TiPt6Sb (P4/mmm) was studied in r2SCAN meta-GGA, where its shear modulus equals 49.6 GPa, its Young's modulus equals 139 GPa, its Poisson ratio equals 0.40, its density equals 17.5 g/cm³, its hydrostatic bulk modulus equals 222 GPa and its universal anisotropy index equals 0.60.
V7N6 (R-3) was studied in r2SCAN meta-GGA, where its shear modulus equals 196 GPa and its Young's modulus equals 481 GPa.
IrAsSe (Pmn21) was studied in r2SCAN+rVV10, where its shear modulus equals 96 GPa and its Young's modulus equals 241 GPa.
LaRh2Sn (P63/mmc) was studied in r2SCAN meta-GGA, where its shear modulus equals 32.6 GPa, its Young's modulus equals 87.3 GPa, its Poisson ratio equals 0.34, its density equals 9.10 g/cm³, its hydrostatic bulk modulus equals 89.2 GPa and its universal anisotropy index equals 0.23.
Within r2SCAN+rVV10, Sc(OH)I2·5H2O (P-1) is found to have a shear modulus of 6.6 GPa, a Young's modulus of 17.6 GPa, a Poisson ratio of 0.33, a density of 2.62 g/cm³, a hydrostatic bulk modulus of 14.1 GPa and a universal anisotropy index of 2.6.
Within r2SCAN meta-GGA, Ni19Ge12 (C2) is found to have a shear modulus of 61.8 GPa, a Young's modulus of 166 GPa, a Poisson ratio of 0.34, a density of 8.63 g/cm³, a hydrostatic bulk modulus of 171 GPa and a universal anisotropy index of 0.16.
SrZrN2 (R-3m) was studied in r2SCAN meta-GGA, where its shear modulus equals 117 GPa and its Young's modulus equals 283 GPa.
Within r2SCAN meta-GGA, SrLaPt2Zn2 (P-3m1) is found to have a shear modulus of 11.0 GPa, a Young's modulus of 31.4 GPa, a Poisson ratio of 0.43, a density of 8.97 g/cm³, a hydrostatic bulk modulus of 64.6 GPa and a universal anisotropy index of 5.7.
Mn2TiSe4 (Cm) was studied in r2SCAN meta-GGA, where its shear modulus equals 28 GPa and its Young's modulus equals 71 GPa.
Ho5Os4Ge10 (P4/mbm) was studied in r2SCAN meta-GGA, where its shear modulus equals 52.8 GPa, its Young's modulus equals 139 GPa, its Poisson ratio equals 0.32, its density equals 10.6 g/cm³, its hydrostatic bulk modulus equals 129 GPa and its universal anisotropy index equals 0.37.
Within r2SCAN meta-GGA, CaFe4Al8 (I4/mmm) is found to have a shear modulus of 81 GPa and a Young's modulus of 192 GPa.
Within r2SCAN+rVV10, KAs4O6I (P6/mmm) is found to have a shear modulus of 21.1 GPa, a Young's modulus of 54.6 GPa, a Poisson ratio of 0.30, a density of 4.29 g/cm³, a hydrostatic bulk modulus of 30.4 GPa and a universal anisotropy index of 10.
Ba3B16O8 (C2) was studied in r2SCAN meta-GGA, where its shear modulus equals 115 GPa and its Young's modulus equals 274 GPa.
CuIrS2 (P21/m) was studied in r2SCAN meta-GGA, where its shear modulus equals 33.2 GPa, its Young's modulus equals 90.3 GPa, its Poisson ratio equals 0.36, its density equals 7.26 g/cm³, its hydrostatic bulk modulus equals 104 GPa and its universal anisotropy index equals 3.9.
ScTi4In5 (P4/mmm) was studied in r2SCAN meta-GGA, where its shear modulus equals 59.1 GPa, its Young's modulus equals 146 GPa, its Poisson ratio equals 0.24, its density equals 6.82 g/cm³, its hydrostatic bulk modulus equals 92.3 GPa and its universal anisotropy index equals 0.35.
NdMg2Ni9 (R-3m) was studied in r2SCAN meta-GGA, where its shear modulus equals 68.7 GPa, its Young's modulus equals 178 GPa, its Poisson ratio equals 0.29, its density equals 7.52 g/cm³, its hydrostatic bulk modulus equals 144 GPa and its universal anisotropy index equals 0.20.